Calculated properties

According to r2SCAN+U, cubic BaSrNbWO₆ in F-43m, No. 216 has a m*_DOS (electrons) of 1.6 m₀, an electron effective density of states (Nc) at 300 K of 4.9e+19 cm⁻³, a CB1–CB2 separation within the CBM spin channel of 0.72 eV, a hole effective mass mp* of 1.4 m₀, a hole DOS effective mass of 2.9 m₀ and a VB effective density of states at 300 K of 1.2e+20 cm⁻³.
According to r2SCAN+rVV10 shifted to the HSE06 gap, orthorhombic TlAgMgSe₂ in Cmme, No. 67 has a refractive index n along [100] at λ = 589 nm of 2.98, a b-axis refractive index at 589 nm of 2.96 and a real part of the refractive index for E ∥ c at 589 nm of 3.02.
According to r2SCAN+rVV10 and r2SCAN, orthorhombic Sr₂ZnSb₂ in Cmc2₁, No. 36 has a highest longitudinal piezoelectric constant e of 0.91 C/m2, a longitudinal d_max of 41.4 pC/N, a highest piezoelectric d constant for shear deformation of 52.0 pC/N, a hydrostatic charge coefficient dh (absolute value) of 11.8 pC/N, a largest longitudinal piezoelectric voltage constant of 205 mV m/N and a highest thickness coupling coefficient k_t² of 11.7 %.
According to r²SCAN, monoclinic BaLaAgO₃ in P2₁/m, No. 11 has an electric field gradient Vzz at Ag of -22.2 ×10²¹ V/m², an Ag quadrupolar asymmetry parameter ηQ of 0.02, an electric field gradient Vzz at Ba of 20.2 ×10²¹ V/m², a Ba quadrupolar asymmetry parameter ηQ of 0.62, a Ba quadrupolar coupling magnitude of 115 MHz and a highest Ba NQR frequency of 61.3 MHz.
According to PBE0, the La_Ca–V_F complex in cubic calcium difluoride in Fm-3m, No. 225 has a (1+/0) level relative to the valence band maximum of 8.11 eV, a (0/1-) level relative to the valence band maximum of 9.32 eV and a (1-/2-) level relative to the valence band maximum of 9.80 eV.
At the HSE06 + SOC level, hole transport in cubic strontium boride in Pm-3m, No. 221 shows a maximum power factor per unit relaxation time (PF/τ) at 300 K of 13 ×10¹⁰ W/(m K² s), a maximum power factor per unit relaxation time (PF/τ) at 600 K of 39 ×10¹⁰ W/(m K² s) and a maximum power factor per unit relaxation time (PF/τ) at 900 K of 71 ×10¹⁰ W/(m K² s).
At the r²SCAN level, orthorhombic V₅P₂N in Pbam, No. 55 shows a CIELAB lightness L* of 81, a CIE a* of -1, a colour coordinate b* of 2 and a C*ab of 2.
According to r2SCAN+rVV10, InP in F-43m has a theoretical band gap with SOC of 1.03 eV. Measurements on it find a band gap of 1.34 eV (zinc blende, 300 K).
At the r2SCAN+rVV10 level, triclinic Ge₂S₅ in P-1, No. 2 shows an elastic shear modulus of 7.7 GPa, a Young's modulus (Y) of 19.1 GPa, a Poisson ratio (ν) of 0.23, a density ρ of 2.91 g/cc, an inverse volume compressibility of 11.2 GPa and a universal anisotropy index (5G_V/GR + KV/KR − 6) of 1.9.
According to r²SCAN, orthorhombic silicon nitride imide in Cmc2₁, No. 36 has a distance to the convex hull of 0.0 meV per atom, a cohesive energy (E_coh) of 5.43 eV/atom and a density ρ of 2.74 g/cc.
According to r²SCAN, orthorhombic Ca₂Ag₃Sn₄ in Fmmm, No. 69 has an average QTAIM atomic volume of Ca of 15.6 Å^3, an average QTAIM atomic volume of Ag of 23.6 Å^3 and an average QTAIM atomic volume of Sn of 29.1 Å^3.
According to SevenNet-l3i5 (machine-learned potential), NaAg2AuS2 in C2/m has a cell volume per atom of 29.6 Å3/atom.
According to r²SCAN, the 119Sn Mössbauer spectrum of tetragonal Ti₅WSn₂ in I4/mmm, No. 139 has a Sn isomer shift relative to CaSnO₃ or SnO₂ of 1.65 mm/s, a quadrupole splitting (QS) at the Sn site of 0.67 mm/s, an electric field gradient Vzz at Sn of -8.06 ×10²¹ V/m² and a Sn quadrupolar asymmetry parameter ηQ of 0.00.
At the r²SCAN level, Y3MnNi8 in R3m shows a μ_Mn of 4.11 Bohr magnetons.
According to r²SCAN, triclinic Sr₂WO₄S in P-1, No. 2 has a ΔHf of -2.71 eV/atom.
At the r²SCAN level, tetragonal TaPd in P4/nmm, No. 129 (under uniaxial strain of +1.6% in the [100] direction) shows a lowest zone-centre optic mode frequency (negative when imaginary) of 130.9 1/cm.
According to r²SCAN, Cu6AgGa6 in Immm has a Fermi-level DOS projected onto Cu 3d orbitals (per eV per Cu atom) of 0.086, a Fermi-level DOS projected onto Ag 4d orbitals (per eV per Ag atom) of 0.076, a Fermi-level DOS projected onto Ga 4s orbitals (per eV per Ga atom) of 0.081 and a Fermi-level DOS projected onto Ga 4p orbitals (per eV per Ga atom) of 0.34.
At the r²SCAN level, orthorhombic Sc₅AsSe₄ in Immm, No. 71 shows a stiffness matrix element C11 of 148 GPa, a stiffness matrix element C12 of 30.2 GPa, a stiffness matrix element C13 of 83.3 GPa, a stiffness matrix element C22 of 212 GPa, a stiffness matrix element C23 of 30.0 GPa and a stiffness matrix element C33 of 146 GPa.
According to r2SCAN+rVV10, tetragonal Cs₅AuBr₄ in I4/mmm, No. 139 has a distance to the convex hull of 56 meV per atom, a cohesive energy (E_coh) of 3.02 eV/atom, a density ρ of 4.19 g/cc and a heat of formation with spin-orbit effects included of -1.642 eV/atom.
According to r2SCAN+U, cubic BaMg₄Mn₆O₁₅ in Im-3m, No. 229 has a centroid of the phonon DOS of 368 1/cm, a ΘD from the first moment of the phonon DOS of 705 K, a largest phonon band gap of 0 1/cm, a vibrational energy at 0 K of 68.4 meV per atom and a specific heat at constant volume at 298 K of 0.612 kJ/(kg K).
At the r2SCAN + SOC level, tetragonal Fe₂Pd₉Au in P4/mmm, No. 123 shows an orbital magnetic moment of gold with spins along c of 0.016 Bohr magnetons and an orbital contribution to the Au magnetic moment with spins oriented along the a axis of 0.011 Bohr magnetons.
According to r²SCAN, tetragonal CoGa₄Al in I4/mcm, No. 140 has a ρ(300 K) of 90.0 uOhm cm.
At the MACE-MPA-0 (machine-learned potential) level, the point defect Be_Fe in full-Heusler FeCo₂Ga (substitution level 1/8) shows a substitutional energy of 0.06 eV.
At the DD-RSH-CAM level, the point defect V_O in baddeleyite (zirconium(IV) oxide) (atomic position 4e: 0.43, 0.17, 0.66) (remark: further charges may be stable) shows a (2+/1+) level relative to the valence band maximum of 4.26 eV, a (2+/1+) level's depth below the conduction band minimum of 1.90 eV, a (1+/0) level relative to the valence band maximum of 4.78 eV and a (1+/0) level's depth below the conduction band minimum of 1.38 eV.